Computed values

compound & method & result \\
\hline
InAlN (In fraction 0.375)/GaN heterostructure on ZnO(0001) & HSE06+SOC & computed band gap E$_g$ of the first layer 2.84 eV; computed band gap E$_g$ of the second layer 3.04 eV \\
Ge/GeSn (Sn fraction 0.125) heterostructure on Ge(001) & HSE06+SOC & computed band gap E$_g$ of the first layer 0.716 eV \\
GaN/InAlN (In fraction 0.25) heterostructure on GaN(0001) & HSE06+SOC & computed band gap E$_g$ of the first layer 3.223 eV; computed band gap E$_g$ of the second layer 3.569 eV \\